Calculated properties

Th$_{3}$NpN$_{6}$ [R$\bar{3}$, rhombohedral] by r2SCAN shifted to the HSE06 gap -> computed absorption onset energy minus bandgap 0.23 eV, direct optical absorption onset E$_{onset}$ at 10 μm⁻¹ 3.05 eV, direct-transition absorption coefficient α(589 nm) 0.00 per μm, theoretical maximum power conversion efficiency of a 0.5 μm thick solar cell from direct absorption 6.8 %
SrAg$_{2}$GeS$_{4}$ [I222, orthorhombic] by r2SCAN shifted to the HSE06 gap -> computed absorption onset energy minus bandgap 1.38 eV, direct optical absorption onset E$_{onset}$ at 10 μm⁻¹ 3.44 eV, direct-transition absorption coefficient α(589 nm) 0.18 per μm, theoretical maximum power conversion efficiency of a 0.5 μm thick solar cell from direct absorption 6.7 %